Computed values

LiVOsPb (F-43m) was studied in SCAN, where its unit-cell volume (Z = 4) equals 242.1 Å³.
Co₂ScKO₆ (P4/mmm, no. 123) was studied in SevenNet-0 (machine-learned potential), where its conventional cell volume equals 108.9 Å³ and its number of atoms in the cell equals 10.
VSi₄C₄Sn (P3m1, no. 156) was studied in DFT-PBE, where its conventional cell volume (Z = 1) equals 131.2 Å³ and its volume per atom equals 13.12 Å³.
Within r2SCAN+rVV10, Na₂Se₂S (Cmc2₁, no. 36) is found to have a volume of the conventional unit cell (Z = 4) of 464.4 Å³.